Calculated properties

ordered SnWS1.5Se2.5 (Pm, monoclinic) by optPBE-vdW → unit cell volume 288.6 Å³, number of atoms in the cell 12, volume per atom 24.05 Å³
α-nitrogen (N) by DFT (LDA) → cell volume V (8 atoms) 137.8 Å³
calcium magnesium iron telluride (CaMgFeTe3) (P21/m, monoclinic) by DFT (r2SCAN) → unit cell volume 1860 Å³, number of atoms in the cell 60
Ba10O9 (P4/mmm) by r2SCAN+rVV10 → unit cell volume (19 atoms) 423.1 Å³
lanthanum manganese germanide (La2MnGe4) (Amm2, orthorhombic) by DFT (r2SCAN) → cell volume 321.2 Å³, number of formula units Z 2
titanium(II) oxide (TiO) (P-62m, hexagonal) by DFT (LDA) → cell volume 59.11 Å³, number of atoms in the cell 6, volume per atom 9.852 Å³
zirconium digermanide (ZrGe2) (Cmcm, orthorhombic) by PET-OMat-S (machine-learned potential) → volume of the unit cell 222.3 Å³, number of formula units Z 4
Co2GeSi (P21, monoclinic) by PET-OMat-S (machine-learned potential) → unit cell volume 93.35 Å³, number of formula units Z 2